{"formula": "Cs₂CaCu₂Cl₆", "sg": "#12", "xc": "r2SCAN+rVV10", "principal component of the electric field gradient at the cesium site [×10²¹ V/m²]": 1.69, "η_Q(Cs)": 0.16, "magnitude of the Cs quadrupole coupling constant [MHz]": 0.140, "position of the highest-frequency peak in the cesium NQR spectrum [MHz]": 0.030, "principal component of the electric field gradient at the calcium site [×10²¹ V/m²]": 0.49, "η_Q(Ca)": 0.73}
{"formula": "stannite-type Cu₂ZnSiS₄", "case": "at a temperature of 600 K", "xc": "r²SCAN", "phonon frequency below which 50% of the heat is carried [cm⁻¹]": 39, "phonon frequency below which 90% of the heat is carried [cm⁻¹]": 70}
{"formula": "Sc₂Pt₄GaSn", "sg": "#38", "xc": "r²SCAN", "shear modulus G [GPa]": 49.6, "tensile modulus [GPa]": 134, "Poisson coefficient": 0.35, "ρ_calc [g/cm3]": 12.5, "bulk modulus [GPa]": 144, "A_U": 1.0}
{"formula": "Ti₂RhIr₅", "sg": "#55", "xc": "r²SCAN", "product of resistivity and electron mean free path along the least favourable axis [×10⁻¹⁶ Ω m²]": 9.49}
{"formula": "ordered Sc₀.₇₅Al₀.₂₅N", "sg": "#221", "xc": "HSE06", "a-axis lattice constant [Å]": 4.411, "ρ_calc [g/cm3]": 4.216, "avg. NN distance r_NN [Å]": 2.205, "shortest bond length from N to its first coordination sphere [Å]": 2.205, "longest N–neighbour distance in the first coordination sphere [Å]": 2.205}
{"formula": "CsNiCl3-type CsCdBr₃", "case": "self-trapped hole (STH)", "xc": "r2SCAN+rVV10", "energy gain upon self-trapping [eV]": 0.40, "trap level above the valence band edge [eV]": 1.66, "lattice deformation energy [eV]": 1.26}
{"formula": "RhNi₂Cu₂Al₅", "sg": "#99", "case": "+0.5% biaxial strain parallel to (001)", "xc": "AM05", "electronic DOS in a window of about ±0.2 eV centered on the Fermi energy [states/eV per atom]": 0.357}
{"formula": "CsBa3Mg7Al9N16", "sg": "P1", "xc": "r²SCAN", "ρ_calc [g/cm3]": 4.23, "energy relative to competing phases [meV per atom]": 38, "atomisation energy per atom [eV atom⁻¹]": 4.74}
{"formula": "MnBO₃", "sg": "#2", "xc": "r2SCAN+U", "elastic stiffness constant C24 [GPa]": -37.2, "elastic stiffness constant C25 [GPa]": -5.5, "elastic stiffness constant C26 [GPa]": -3.4, "elastic stiffness constant C34 [GPa]": -48.3, "elastic stiffness constant C35 [GPa]": -30.0, "elastic stiffness constant C36 [GPa]": 0.5}
{"formula": "LaCo₂PN", "sg": "#63", "xc": "r²SCAN", "average Bader volume of La [Å^3]": 17.8, "average Bader volume of Co [Å^3]": 11.2, "average Bader volume of P [Å^3]": 16.7, "average Bader volume of N [Å^3]": 11.8}
{"formula": "Ba₂PtIn₂", "sg": "#12", "xc": "r²SCAN", "average Bader volume of Ba [Å^3]": 31.0, "average Bader volume of Pt [Å^3]": 31.8, "average Bader volume of In [Å^3]": 35.3}
{"formula": "Cmcm HfGe2(010) on Fm-3m HgF2(110)", "xc": "r2SCAN+rVV10 with HSE06 band edges", "remark": "this method failed a lab check: a barrier's change between two metals on one substrate", "n-type Schottky barrier [eV]": -0.293, "p-type Schottky barrier [eV]": 2.78}
{"formula": "CaPd₂Zn₂", "sg": "#139", "xc": "r²SCAN", "palladium 4d occupation number per atom": 9.6, "centre of gravity of the occupied Pd 4d states with respect to the Fermi energy [eV]": -3.14, "zinc 3d occupation number per atom": 10, "centre of gravity of the occupied Zn 3d states with respect to the Fermi energy [eV]": -7.46}
{"formula": "TeAsI", "sg": "#11", "xc": "r2SCAN+D3(BJ)", "ΔE_f [eV atom⁻¹]": -0.24}
{"formula": "CrPd₄ (001)", "sg": "#87", "case": "film 3.9 angstroms in thickness", "xc": "HSE06", "remark": "not the ground state", "magnetization M [μ_B/atom]": 0.82}
{"formula": "ScPSe₃S", "sg": "#2", "case": "Cr_Sc center, in the growth environment that most promotes this defect", "xc": "r2SCAN+rVV10 with HSE06 band edges", "defect formation energy of the +2 charge state for E_F at the valence band edge [eV]": 0.69, "defect formation energy of the +1 charge state for E_F at the valence band edge [eV]": 0.30, "defect formation energy of the 0 charge state for E_F at the valence band edge [eV]": 0.58}